| compound | symmetry | theory | remark | energy of mixing from Fe5Sb4 and Co5Sb4 in the I4/m structure [meV/atom] |
|---|---|---|---|---|
| Fe<sub>2</sub>Co<sub>3</sub>Sb<sub>4</sub> | Cm | GGA-PBEsol | doubtful: the cell and its end members may not have kept one structure | -33.33 |